Calculated properties

formula	symmetry	case	experiment	functional	remark	result
orthorhombic Y2GeSi	Pmc2_1	-	-	r²SCAN	-	absorption of a small sphere in water (400 to 700 nm) 12 μm²/μm³; absorption of a small sphere in water (700 to 1350 nm) 7.2 μm²/μm³
tetragonal ReFrF8	P4/nmm	-	-	r2SCAN shifted to the HSE06 gap with spin–orbit coupling	-	refractive index at 589 nm (across c) 1.70; refractive index at 589 nm (along c) 1.67
monoclinic Fe11O16	Pm	-	-	r2SCAN+U	-	largest atomic moment 3.92 μB; magnetisation 0.93 T; lead of parallel spins over the best other order -175 meV per magnetic atom
orthorhombic Cd4PbTe4Se	Imm2	-	-	GGA-PBEsol	-	mean electronic relative permittivity 8.602; long-wavelength refractive index (mean over directions) 2.933
C15 Ir2La	-	-	-	HSE	-	lowest optical phonon at the zone centre (negative if imaginary) 61.10 cm⁻¹
YSAG (Al3Sc2Y3O12)	-	structure relaxed at the r²SCAN level	band gap = 6.0 eV (garnet, 298 K)	mBJ	-	computed band gap 6.00 eV
monoclinic Rb2N2F	C2/m	-	-	r²SCAN	-	density of states within about 0.2 eV of the Fermi level 0.484 states/eV per atom
alpha-AgGaO2	R-3m	+1.6% uniaxial strain along [0001]	-	r²SCAN	-	energy relative to the unstrained cell 3.762 meV/atom; uniaxial stress, positive in tension 6.333 GPa
orthorhombic GaPd4Y2Ge3	C222	arsenic replacing germanium (4-fold site), 1 out of 9	-	BEEF-vdW	doubtful: it includes the strain energy of another functional's geometry	substitution energy 0.07 eV
RbNaSn2Sb2	P3m1	temperature: 600, bands: hse06, carriers: electrons, doping: 19	-	r2SCAN's bands fitted to HSE06's (with spin-orbit coupling)	-	band gap of the bands used, in HSE06 with spin-orbit coupling 0.35 eV
rhombohedral Zn2Pd7Ca3	R-3m	-	-	r²SCAN	-	resistivity at 300 K (a) 17 μΩ cm; resistivity at 300 K (c) 18 μΩ cm
orthorhombic NbZrO4	Cmmm	-	-	r²SCAN	-	largest spin moment within a sphere 0.45 μB
verbeekite (PdSe2)	-	-	-	r²SCAN	-	bulk modulus 54 GPa
monoclinic ZrO2	-	pair made of carbon replacing oxygen and carbon replacing oxygen	-	HSE	a level of C_O–C_O may be missing	net spin moment (charge +4) 0 μB; net spin moment (charge +2) 0 μB; net spin moment (charge +1) 1 μB; net spin moment (charge 0) 0 μB; net spin moment (charge -2) 0 μB; net spin moment (charge -4) 0 μB
monoclinic Tm2SmNa3O6	C2/m	-	-	r²SCAN	-	electron density of states mass 0.43 m_e; effective density of conduction states at 300 K 7e+18 per cm³; distance to the next conduction band 1.29 eV; hole mass 3.3 m_e; hole density of states mass 9.3 m_e; effective density of valence states at 300 K 7.2e+20 per cm³
MnNi9Cu2	P4/mmm	-	-	r²SCAN	-	states at the Fermi level 0.68 per eV per atom